First-principles data

| Compound | Space group | Method | Remark | Magnetic moment [μB/formula unit] |
|---|---|---|---|---|
| C1 Hf3 Si1 | Cmcm | r2SCAN+rVV10 | - | 0.00 |
| K2 O3 Pb2 | I2_13 | r2SCAN+rVV10 | - | 0.00 |
| Ga3AlN4 | Pm | r2SCAN meta-GGA | - | 0.00 |
| Co1 Ni2 Pt2 Rh1 | Cm | HISS | another spin order may be lower | 5.85 |
| F6 Mn1 Rb2 V1 | Fm-3m | TPSSh | - | 2.0 |
| H1 O5 P1 V1 | C2/c | r2SCAN meta-GGA | the magnetic order is undecided | 1.00 |
| Cr2 O5 Sr1 | P2_1/m | TASK | - | 0.00 |
| Mn1 O6 Rh1 Y2 | P2_1/c | GGA-PBE | - | 0.00 |
| Cd1 Hg1 Zn1 | I4mm | r2SCAN+rVV10 | - | 0.00 |
| La3Rh4Ge4 | Immm | r2SCAN meta-GGA | - | 0.00 |
| As1 Ga27 N26 | I-4m2 | r2SCAN meta-GGA | - | 0.00 |
| As2 Eu1 In2 | P6_3/mmc | revPBE | - | 6.98 |
| F10 Ni1 O2 Sn3 | C2/m | r2SCAN meta-GGA | another spin order may be lower | 2.00 |
| Y3Bi2Se | P-3m1 | r2SCAN+rVV10 | - | 0.00 |
| Ba1 Cd1 S2 | Pnma | r2SCANh | - | 0.00 |
| Cr2 Fe1 Mo1 | Fm-3m | PBEsol+SOC | not the ground state | 2.08 |
| N3 Ta2 | P-4m2 | r2SCAN meta-GGA | - | 0.00 |
| Ag1 Ba2 Bi2 Cu1 | P-6m2 | HSE06 hybrid DFT | - | 0.00 |
| CrIr3 | Pm-3m | GGA-PBEsol | - | 1.21 |
| cubic samarium dihydride | - | GGA-PBEsol | other calculations of this phase find no net moment | 5.90 |
| Ag2 Mn1 S1 Se3 Si1 | Cm | HSE06 hybrid DFT | another spin order may be lower | 5.00 |
| Al1 La2 Pd2 | C2/c | r2SCAN meta-GGA | - | 0.00 |
| RuCo3 | C2/m | GGA-PBE | another spin order may be lower | 4.17 |
| Cd3 Gd1 | P6_3/mmc | r2SCAN meta-GGA | other calculations of this phase find no net moment | 7.53 |